Calculated properties

CuIrTa (No. 44) by HSE → computed band gap 0.0 eV
C12H13ClN2O4 (P21) by HSE → computed band gap 3.9 eV
Au<sub>2</sub>Pd<sub>6</sub>Zr (1 0 0) (No. 12), 12.6 Å thick layer by HSE → computed band gap 0.0 eV
F<sub>6</sub>SiZn (No. 148) by GW (G₀W₀@r2SCAN) → computed band gap 11.3 eV
BaGe<sub>3</sub>Pd (No. 107) by optB88-vdW → computed band gap 0.0 eV
K<sub>3</sub>SeTaTe<sub>3</sub> (No. 160) by MVS → computed band gap 2.0 eV
MoS<sub>4</sub>Se<sub>2</sub>W<sub>2</sub> (No. 187) by HSE06+D3(BJ) → computed band gap 1.4 eV
CuGa<sub>2</sub>Te<sub>4</sub> (No. 111) by LDA → computed band gap 0.0 eV